crystal  symmetry  system  method  surface energy σ [J m⁻²]
intermetallic Y5Ir2In4(100) surface  Pbam, #55  Y termination above In  DFT-r2SCAN  1.2